DFT results

| crystal | symmetry | method | Sommerfeld coefficient γ [mJ/(mol K²)] |
|---|---|---|---|
| Ni6Pd | R-3m | PBEsol+DMFT | 164.85 |